| formula | theory | zero-point volume expansion [% of volume] | volume V at T = 300 K [A^3/atom] | mass density at 300 K [g/cc] | static-lattice bulk modulus [GPa] | modulus of hydrostatic compression at a temperature of 0 K [GPa] | modulus of hydrostatic compression at a temperature of 300 K [GPa] | expt. |
|---|---|---|---|---|---|---|---|---|
| D011 NiAl3 | r2SCAN | 0.69 | 14.51 | 4.00 | 125 | 122 | 119 | density 3.95 g/cm³ (ε) |